Calculated properties

DFT (r2SCAN) run on LiGdO2 (Pnma), interstitial H finished: M_tot(host cell + one H atom) − M_tot(host cell) = 1 μ_B